## LiNd2Si2 in P4/mbm
r2SCAN meta-GGA results
conventional cell volume (Z = 2): 239.1 Å³
volume per atom: 23.91 Å³

## Fe2PtPd intermetallic in Pmmm
PET-OMat-S (machine-learned potential) results
conventional cell volume (Z = 1): 52.40 Å³

## Ca3O8P2 in R-3m
MACE-MPA-0+D3(BJ) (machine-learned potential) results
conventional cell volume (hexagonal axes, 39 atoms): 450.0 Å³

## InAl2 in I4/mmm
r²SCAN+SOC results
conventional cell volume: 115.7 Å³
number of atoms in the cell: 6
volume per atom: 19.28 Å³

## yttrium copper indium oxide Y2CuInO5 in P3m1
r²SCAN+rVV10 results
conventional cell volume (Z = 1): 122.3 Å³

## As5S4SbTe5 in P3m1
r²SCAN+D3(BJ) results
conventional cell volume: 373.5 Å³
number of formula units Z: 1

## C4N2H12Br in P21/c
DFT (PBEsol) results
conventional cell volume: 690.9 Å³
number of formula units Z: 4

## ordered GaSe0.875S0.125 in Cm
PBE+D3(BJ) results
conventional cell volume: 774.4 Å³
number of atoms in the cell: 32

## LuAl3 intermetallic in P63/mmc
r2SCAN meta-GGA results
conventional cell volume (8 atoms): 147.3 Å³

## Ag4Se5Te in I4/m
r2SCAN meta-GGA results
conventional cell volume: 437.0 Å³
number of formula units Z: 2

## VRuCoSi3 in Pmm2
MACE-MPA-0 (machine-learned potential) results
conventional cell volume: 87.44 Å³
number of atoms in the cell: 6
volume per atom: 14.57 Å³

## Zr4Nb4Ni in I4/mmm
r2SCAN meta-GGA results
conventional cell volume (Z = 2): 346.3 Å³

## tetranickel nitride (Ni4N) in R-3m
DFT (PBE) results
conventional cell volume (hexagonal axes, 15 atoms): 152.2 Å³

## Ta3Ni2Ga in C2/m
r2SCAN meta-GGA results
conventional cell volume (12 atoms): 177.5 Å³
volume per atom: 14.79 Å³

## WMo2S3Se3 in Cm
SevenNet-l3i5+D3(BJ) (machine-learned potential) results
conventional cell volume (Z = 2): 328.0 Å³

## tin germanide SnGe5 in P3m1
MACE-MPA-0 (machine-learned potential) results
conventional cell volume (6 atoms): 151.4 Å³

## barium mercury aluminum germanide BaHg2AlGe in C2
r2SCAN meta-GGA results
conventional cell volume: 254.8 Å³
number of atoms in the cell: 10
volume per atom: 25.48 Å³

## AlAu2InLi2Sc2 in P-4m2
r2SCAN meta-GGA results
conventional cell volume (8 atoms): 137.5 Å³

## lutetium tungsten arsenide LuWAs3 in R-3c
PET-OMAD-S (machine-learned potential) results
conventional cell volume (hexagonal axes): 613.6 Å³
number of atoms in the cell: 30

## C22H30N4O12Zn3 in P-1
r²SCAN+rVV10 results
conventional cell volume: 661.0 Å³
number of atoms in the cell: 71

## Ni2Y intermetallic in Fd-3m
r2SCAN meta-GGA results
conventional cell volume (Z = 8): 361.8 Å³
volume per atom: 15.07 Å³

## AsAuP in P213
r²SCAN+SOC results
conventional cell volume: 227.2 Å³
number of atoms in the cell: 12

## C2MoPZr2 in R3m
r2SCAN meta-GGA results
conventional cell volume (hexagonal axes): 244.1 Å³
number of formula units Z: 3
volume per atom: 13.56 Å³

## TiNbMoAl intermetallic in F-43m
r2SCAN meta-GGA results
conventional cell volume (Z = 4): 261.6 Å³

## Hg4S2SeTe in P3m1
Stillinger-Weber (force field) results
conventional cell volume: 221.8 Å³
number of formula units Z: 1
volume per atom: 27.73 Å³

## cadmium zinc selenide CdZn2Se3 in Imm2
r2SCAN meta-GGA results
conventional cell volume (12 atoms): 295.2 Å³

## Fe2CoNi in P4/mmm
PET-OMat-S (machine-learned potential) results
remark: doubtful: it relaxed to a cell whose proportions differ from the given one's by over 8%
conventional cell volume: 45.50 Å³
number of atoms in the cell: 4

## Cu5Zn4In intermetallic in P4/mmm
DFT (PBEsol) results
conventional cell volume (Z = 1): 131.0 Å³

## Be4Hg2S3Se3 in P3m1
DFT (PBEsol) results
conventional cell volume (12 atoms): 226.7 Å³

## zinc aluminum telluride Zn3Al2Te6 in R3
r2SCAN meta-GGA results
conventional cell volume (hexagonal axes): 1003 Å³
number of formula units Z: 3
volume per atom: 30.40 Å³

## Tl2BiAsTe4 in P2/m
r²SCAN+rVV10 results
conventional cell volume (8 atoms): 260.5 Å³

## Cl2CsO2V in Pnma
r²SCAN+rVV10 results
conventional cell volume: 575.8 Å³
number of formula units Z: 4
volume per atom: 23.99 Å³